At the LDA level, trigonal Al5InAs3P3 (No. 156) shows a conventional cell volume of 263.1 Å³, a number of atoms in the cell of 12 and a volume per atom of 21.93 Å³.
At the PBEsol level, monoclinic Sn2Ge3STe4 (No. 8) shows a conventional cell volume of 551.4 Å³ and a number of formula units Z of 2.
According to r2SCAN, 12R-CrBaO3 has a cell volume V (hexagonal axes, Z = 12) of 764.4 Å³.
According to r2SCAN+SOC, La3Ru2Pb3 (C2/m) has a volume of the conventional unit cell of 430.7 Å³ and a number of formula units Z of 2.
At the r2SCAN+rVV10 level, TiV2Co (Immm) shows a unit-cell volume of 103.8 Å³ and a number of formula units Z of 2.
At the r2SCAN level, matlockite-type BaBrF (P4/nmm) shows a volume of the unit cell (Z = 2) of 153.0 Å³.
At the MACE-MPA-0 (machine-learned potential) level, cubic BiAg (No. 225) shows a unit cell volume (8 atoms) of 212.8 Å³.
At the MS1 level, orthorhombic Ni4YSi (No. 65) shows a volume of the conventional unit cell (12 atoms) of 159.1 Å³ and a volume per atom of 13.25 Å³.
According to r2SCAN, monoclinic CdZnSr2O2S2 (No. 8) has a unit-cell volume of 333.4 Å³, a number of formula units Z of 2 and a volume per atom of 20.84 Å³.
According to PBE, alpha-Sn (Fd-3m) has a unit cell volume (8 atoms) of 294.9 Å³ and a volume per atom of 36.87 Å³.
According to r2SCAN, orthorhombic Ag3RhLa4 (No. 25) has a unit cell volume (8 atoms) of 220.8 Å³.
According to PBEsol, orthorhombic MnAs (No. 62) has a volume of the conventional unit cell (Z = 4) of 109.0 Å³ and a volume per atom of 13.62 Å³.
At the rVV10 level, rhombohedral VSe2 (No. 166) shows a unit-cell volume (hexagonal axes) of 190.4 Å³ and a number of formula units Z of 3.
At the PET-OMat-S+D3(BJ) (machine-learned potential) level, orthorhombic AuS2Br (No. 20) shows a volume of the unit cell of 414.7 Å³ and a number of atoms in the cell of 16.
At the PET-MAD-S 1.6 (machine-learned potential) level, rhombohedral TaMoSi2 (No. 166) shows a volume of the unit cell (hexagonal axes, Z = 3) of 193.9 Å³.
According to HSE06, tetragonal Al5In3As8 (No. 81) has a unit cell volume of 396.8 Å³, a number of formula units Z of 1 and a volume per atom of 24.80 Å³.